Calculated properties

[DFT (r2SCAN)] Ag6 Au5 In1 in Immm, No. 71: hull distance = 12 meV atom⁻¹, cohesive energy Ec = 3.16 eV per atom, density of states at the Fermi energy = 0.26 per eV per atom, band value of the electronic specific heat coefficient = 7.4 mJ/(mol K²), crystal density = 13.66 g cm⁻³, formation energy with SOC = -0.092 eV per atom
[DFT (r2SCAN)] CaHf3Zr2N6 in C2/m: hull distance = 32 meV atom⁻¹, cohesive energy Ec = 6.99 eV per atom, density of states at the Fermi energy = 0.19 per eV per atom, band value of the electronic specific heat coefficient = 5.3 mJ/(mol K²), crystal density = 9.61 g cm⁻³, formation energy with SOC = -1.884 eV per atom
[DFT (r2SCAN)] Al1 Ru3 Sc4 in P4/mmm, No. 123: hull distance = 25 meV atom⁻¹, cohesive energy Ec = 5.42 eV per atom, density of states at the Fermi energy = 0.60 per eV per atom, band value of the electronic specific heat coefficient = 11.28 mJ/(mol K²), crystal density = 6.22 g cm⁻³
[DFT (r2SCAN)] B2 Pu1 Ru1 in Pnma, No. 62: hull distance = 0.0 meV atom⁻¹, cohesive energy Ec = 6.03 eV per atom, density of states at the Fermi energy = 0.52 per eV per atom, band value of the electronic specific heat coefficient = 4.88 mJ/(mol K²), crystal density = 12.19 g cm⁻³, formation energy with SOC = -0.583 eV per atom